1. Ba2Cd2Sb3 (C2/m): r²SCAN+rVV10 cell volume (Z = 4) 945.8 Å³
2. HfGa12 (Im-3): r²SCAN cell volume 461.2 Å³, number of formula units Z 2
3. LiMgAsO4 (Cmcm): r²SCAN unit cell volume 294.3 Å³, number of atoms in the cell 28
4. BeAg2GeS4 (I-42m): r²SCAN unit cell volume 315.9 Å³, number of formula units Z 2